Computed values

Li3Nb3Fe2OsSn3 (Imm2, no. 44) was studied in LAK, where its enthalpy of mixing ΔH_mix from the F-43m end members LiNbFeSn and LiNbOsSn equals 5.881 meV/atom.